Simulation summary

* Ti2Cu3 on SiGe(110): r2SCAN meta-GGA interface energy -0.15 J/m²
* α-FeSi2 on ZnO(10-10): r2SCAN meta-GGA interface energy -0.45 J/m²
* InP(100) with a CoSi2 overlayer: r2SCAN meta-GGA interface energy 1.47 J/m²
* VB2 on ZnSe(001): r2SCAN meta-GGA interface energy 1.80 J/m²